Q: What does r2SCAN+U give for CsK₂CeI₆ (space group R3, No. 146)?
A: The cell volume V (hexagonal axes) is 1588 Å³ and the number of formula units Z is 3.